Calculated properties

crystal & space group & theory & total spin moment [μB per formula unit] \\
\hline
TaON & I41md & DFT-r2SCAN & 0.00 \\
Sc5GaSb2 & I4/mcm & DFT-r2SCAN & 4.01 \\